Computed values

[r²SCAN] γ-H₂CdO₂, +3% biaxial strain in the (001) plane: lowest q = 0 optical phonon frequency ν_opt (minus sign if imaginary) = 68.55 cm⁻¹, mean high-frequency relative permittivity = 3.204, mean long-wavelength refractive index = 1.790 [experiment: unstrained H2CdO2 (P-3m1): refractive index = 1.7 (at 589 nm, along c)]
[r²SCAN] Sc₃Cu₂In (P4/mmm): Sc 3d partial density of states at the Fermi level per eV per Sc atom = 0.89, Cu 3d partial density of states at the Fermi level per eV per Cu atom = 0.12, In 5s partial density of states at the Fermi level per eV per In atom = 0.023, In 5p partial density of states at the Fermi level per eV per In atom = 0.28
[r²SCAN] Gd₄O₄(BO₃)Cl (P2₁/c): m*_DOS (electrons) = 11 m_e, N_C (300 K) = 9.2e+20 per cm³, separation between the lowest conduction band and the next one of the same spin = 0.00 eV, m_h = 6.2 m_e, density of states effective mass of holes = 7.5 m_e, effective density of states for holes at T = 300 K = 5.1e+20 per cm³
[r²SCAN] GeNb₃O₃Br₈F (P1): ΔE_f = -1.61 eV/atom
[r²SCAN] BaSnTeO6 (P312): largest component of the Pockels tensor = 0.27 pm/V, maximum electro-optic figure of merit n³r = 1.56 pm/V, maximum n³r/ε with ε along the applied field = 0.16 pm/V
[r²SCAN] Ni₅AuSn₆ (R3̄): DOS within ~0.4 eV of E_F = 0.455 states/eV per atom, max. Γ phonon freq. (computed cell) = 253.3 cm⁻¹, mixing energy relative to AuSn and NiSn in the P63/mmc structure = 0.679 meV per atom
[r²SCAN] YNiRhGa₂ (I4̄m2): plasma frequency = 4.83 eV, √⟨v_F²⟩ = 5.70 ×10⁵ m/s, bulk resistivity × electron mean free path = 13.0 ×10⁻¹⁶ Ω m², ω_p,min = 4.03 eV, highest plasma frequency ω_p in any direction = 6.13 eV, resistivity × MFP along the best axis = 8.69 ×10⁻¹⁶ Ω m²
[r²SCAN] Ca₃Pd₇Si₄(001) slab (C2/m), outermost layer a half layer of Si, subsurface PdSi and, on the other side, outermost layer a half layer of Si, subsurface Pd: avg. surface energy γ_s = 1.18 J/m^2, average of the principal surface stresses (mean of both faces, tension positive) = 0.1 N/m
[r²SCAN] CaZn₅ (P6/mmm): root-mean-square displacement of Ca along one axis at 298 K = 0.102 Å, root-mean-square displacement of Zn along one axis at 298 K = 0.103 Å
[HSE] Ta₂VSe₂S₄ (Cm): calculated electronic band gap = 1.02 eV
[r²SCAN] CaFeTi2N4 (Cmcm): net magnetic moment μ = 0.00 μB per atom
[r2SCAN+rVV10] La7AsCl12 (R-3): nearest-neighbour La–As distance = 2.84 Å, nearest-neighbour La–Cl distance = 2.87 Å
[mBJ] CdAlAsTe (R3m): directional harmonic mean hole mass ⟨1/m_h*⟩⁻¹ = 0.313 m_e
[r2SCAN + SOC] AgCuGeSe3 (Cc), holes (remark: The undoped crystal's own electrons and holes change the coefficient by 10 μV/K or more up to 10¹⁹ per cm³ at 300 K, up to 10²⁰ at 600 K and up to 10²⁰ at 900 K, and the second set's often at heavier doping and lower temperature too. Those values, of which some even have their sign reversed, hang on the gap, and on giving electrons and holes the same relaxation time. r2SCAN usually makes a gap too narrow. HSE06 gives these bands a gap of 0.41 eV): thermopower at 900 K for a doping level of 1e+18 cm⁻³ = -53 μV K⁻¹, thermopower at 900 K for a doping level of 1e+19 cm⁻³ = -33 μV K⁻¹, thermopower at 900 K for a doping level of 1e+20 cm⁻³ = 137 μV K⁻¹, thermopower at 900 K for a doping level of 1e+21 cm⁻³ = 138 μV K⁻¹
[HSE] NiSeO4 (Cmcm), (110) surface, ending in O over Se and 2 O, from the bulk band edges: E_vac − E_CBM = 6.56 eV
[r²SCAN] Mg₂Pd₅SnSi₂ (P4/mbm): electric field gradient V_zz at Si = -1.91 ×10²¹ V/m², Si quadrupolar asymmetry parameter η_Q = 0.00
[r²SCAN] ScGa₆Al₂ (P2₁/c): electric field gradient V_zz at Sc = -1.08 ×10²¹ V/m², Sc quadrupolar asymmetry parameter η_Q = 0.34, Sc quadrupolar coupling magnitude = 5.76 MHz, highest Sc NQR frequency = 1.22 MHz, electric field gradient V_zz at Al = 1.52 ×10²¹ V/m², Al quadrupolar asymmetry parameter η_Q = 0.89
[r²SCAN] CrMn2Zn (P4/mmm): optical absorption per unit volume of a small spherical particle in water between 400 and 700 nm = 16 μm²/μm³, optical absorption per unit volume of a small spherical particle in water between 700 and 1350 nm = 6.4 μm²/μm³
[r2SCAN+U] Zn₃Co₂Al₄O₁₂ (C2/m): m*_DOS (electrons) = 1.9 m_e, N_C (300 K) = 6.3e+19 per cm³, spacing of the two lowest CBs = 0.09 eV, m_h = 11 m_e, density of states effective mass of holes = 17 m_e, effective density of states for holes at T = 300 K = 1.8e+21 per cm³
[GGA-PBEsol] CuAlTe₂ (copper aluminium ditelluride) (R3̄m): C13 = 55.05 GPa, C33 = 108.7 GPa, C44 = 33.98 GPa, free-carrier plasma energy averaged over all directions = 4.961 eV, ab-plane unscreened plasma frequency = 4.899 eV, bare c-axis plasma frequency ω_p,c = 5.082 eV
[r²SCAN] LaNi2Si (R-3m), (0001) surface, ending in Ni over Si and, on the other side, ending in La over Ni: avg. surface energy γ_s = 1.43 J/m^2, average of the principal surface stresses (mean of both faces, tension positive) = -0.1 N/m
[HSE06 + SOC] Ba₃AlSb₃ (Cmce), n-type carriers: thermopower at 600 K for a doping level of 1e+18 cm⁻³ = -519 μV K⁻¹, thermopower at 600 K for a doping level of 1e+19 cm⁻³ = -324 μV K⁻¹, thermopower at 600 K for a doping level of 1e+20 cm⁻³ = -154 μV K⁻¹
[r²SCAN] PtGe4 (Ccce): ΔE_f = -0.04 eV/atom
[r²SCAN] Au₂HfAl (P6₃/mmc): Au 5d partial density of states at the Fermi level per eV per Au atom = 0.13, Hf 5d partial density of states at the Fermi level per eV per Hf atom = 0.92, Al 3p partial density of states at the Fermi level per eV per Al atom = 0.41
[r2SCAN with HSE06 band edges] Cu₂HgGeSeS₃ (Cm), N at the Se position: trap level E_t − E_v (-/0) = 0.04 eV, trap depth E_c − E_t (-/0) = 0.90 eV
[HSE] BeZnSn₂As₄(100) slab (I4̄2m), 11.5 Å film: calculated E_g^dir = 0.359 eV
[HSE] In2CrAlO6 (R3), Hg substituting for Al, 1 in 4 (remark: doubtful: the run may have ended in a false, metastable or unconverged electronic or spin state): energy of substitution = 9.78 eV
[r²SCAN] LaIr₂ contact to AlGaN₂(0001): specific interfacial energy = 1.73 J/m^2
[MACE-MPA-0 (machine-learned potential)] FePt₂Co₆ (C2/m): cell volume per atom = 12.3 A^3/atom
[GGA-PBEsol] MgMnSi (P4/nmm), +2.4% uniaxial strain along [001], other dimensions held: calculated electronic band gap = 0.00 eV
[r²SCAN] LaPdCuAs2 (I-4m2): bare conduction-electron plasma energy E_p = 3.97 eV, minimum Drude plasma frequency over polarization directions = 3.73 eV, energy of the lowest plasmon mode = 14.24 eV, solar absorptivity of the opaque material = 46 %, luminous transmittance T_lum for a 10 nm thin film = 32 %, width of the photon-energy range with hyperbolic dispersion = 0.00 eV
[r²SCAN] YAuSn (P6₃mc): yttrium phonon band centre = 137 cm⁻¹, gold phonon band centre = 78 cm⁻¹, tin phonon band centre = 130 cm⁻¹